Calculated properties

DFT-r2SCAN run on ThCr2Ge2 (space group I4/mmm) finished: normalized volume derivative of the magnetic moment, (V/M)(dM/dV) = 0.67, bulk modulus = 108 GPa
DFT-r2SCAN run on La12Co5Sn (space group Immm) finished: normalized volume derivative of the magnetic moment, (V/M)(dM/dV) = 2.41, bulk modulus = 43.3 GPa
DFT-r2SCAN run on Sr3Cu2IrO9 (space group P-3m1) finished: normalized volume derivative of the magnetic moment, (V/M)(dM/dV) = -0.48, bulk modulus = 151 GPa
DFT-r2SCAN run on LaSc5 (space group Cm) finished: normalized volume derivative of the magnetic moment, (V/M)(dM/dV) = 1.65, bulk modulus = 46.5 GPa
DFT-r2SCAN run on CuCrTiSe4 (space group Imma) finished: normalized volume derivative of the magnetic moment, (V/M)(dM/dV) = 0.49, bulk modulus = 80.1 GPa
DFT-r2SCAN run on Zr6MnAu2 (space group P-62m) finished: normalized volume derivative of the magnetic moment, (V/M)(dM/dV) = 4.95, bulk modulus = 106 GPa
DFT-r2SCAN run on SrLa3Cu4O10 (space group Pm) finished: normalized volume derivative of the magnetic moment, (V/M)(dM/dV) = 1.10, bulk modulus = 131 GPa
r2SCAN+U run on Cu3Cr2O8 (space group P-1) finished: normalized volume derivative of the magnetic moment, (V/M)(dM/dV) = -0.51, bulk modulus = 75.7 GPa
DFT-r2SCAN run on Sc4FeAl3 (space group P4/mmm) finished: normalized volume derivative of the magnetic moment, (V/M)(dM/dV) = 1.53, bulk modulus = 79.8 GPa
DFT-r2SCAN run on NiTeSe2 (space group R-3m) finished: normalized volume derivative of the magnetic moment, (V/M)(dM/dV) = 1.55, bulk modulus = 67.2 GPa
DFT-r2SCAN run on CoRh2Al4 (space group P4/mmm) finished: normalized volume derivative of the magnetic moment, (V/M)(dM/dV) = 2.96, bulk modulus = 159 GPa
DFT-r2SCAN run on Sc3CoNi (space group Pmmn) finished: normalized volume derivative of the magnetic moment, (V/M)(dM/dV) = 3.22, bulk modulus = 89.7 GPa
DFT-r2SCAN run on Fe6Co (space group R-3) finished: normalized volume derivative of the magnetic moment, (V/M)(dM/dV) = 0.55, bulk modulus = 180 GPa
DFT-r2SCAN run on CaFePdGe2 (space group I-4m2) finished: normalized volume derivative of the magnetic moment, (V/M)(dM/dV) = 0.60, bulk modulus = 90.3 GPa
DFT-r2SCAN run on Y6PdSi2 (space group P-62m) finished: normalized volume derivative of the magnetic moment, (V/M)(dM/dV) = 0.24, bulk modulus = 67.1 GPa
DFT-r2SCAN run on LaCr4N4 (space group I4/m) finished: normalized volume derivative of the magnetic moment, (V/M)(dM/dV) = 1.09, bulk modulus = 182 GPa
DFT-r2SCAN run on Ca6InO8 (space group Fm-3m) finished: normalized volume derivative of the magnetic moment, (V/M)(dM/dV) = 0.12, bulk modulus = 105 GPa
DFT-r2SCAN run on LaFeNi4 (space group P-6m2) finished: normalized volume derivative of the magnetic moment, (V/M)(dM/dV) = 0.74, bulk modulus = 135 GPa
DFT-r2SCAN run on FeAgZn (space group P4/nmm) finished: normalized volume derivative of the magnetic moment, (V/M)(dM/dV) = 0.54, bulk modulus = 116 GPa
r2SCAN+rVV10 run on La3CTe (space group P21/m) finished: normalized volume derivative of the magnetic moment, (V/M)(dM/dV) = 1.48, bulk modulus = 52.6 GPa
DFT-r2SCAN run on La3Zn3Si (space group Imm2) finished: normalized volume derivative of the magnetic moment, (V/M)(dM/dV) = 0.63, bulk modulus = 53.3 GPa
DFT-r2SCAN run on ZrMn2Al10 (space group Cmcm) finished: normalized volume derivative of the magnetic moment, (V/M)(dM/dV) = 2.90, bulk modulus = 98.3 GPa
r2SCAN+U run on BaPrMn2O5 (space group P4/mmm) (remark: 4f moments left out) finished: normalized volume derivative of the magnetic moment, (V/M)(dM/dV) = 0.25, bulk modulus = 125 GPa
DFT-r2SCAN run on Cr9CoB6 (space group I4/m) finished: normalized volume derivative of the magnetic moment, (V/M)(dM/dV) = 6.35, bulk modulus = 205 GPa
DFT-r2SCAN run on TaCoRuZn (space group F-43m) finished: normalized volume derivative of the magnetic moment, (V/M)(dM/dV) = 15.6, bulk modulus = 219 GPa
DFT-r2SCAN run on Mn2Rh3Ge (space group P-3m1) finished: normalized volume derivative of the magnetic moment, (V/M)(dM/dV) = 0.31, bulk modulus = 195 GPa
r2SCAN+U run on YBiNi2O6 (space group R3) finished: normalized volume derivative of the magnetic moment, (V/M)(dM/dV) = 0.11, bulk modulus = 146 GPa
DFT-r2SCAN run on Mn6GaGe (space group P-6m2) finished: normalized volume derivative of the magnetic moment, (V/M)(dM/dV) = 1.20, bulk modulus = 63.9 GPa
DFT-r2SCAN run on HfMn6Ga6 (space group Imm2) finished: normalized volume derivative of the magnetic moment, (V/M)(dM/dV) = 1.11, bulk modulus = 90.7 GPa
r2SCAN+rVV10 run on La6PdTe2 (space group P-62m) finished: normalized volume derivative of the magnetic moment, (V/M)(dM/dV) = 3.07, bulk modulus = 49.1 GPa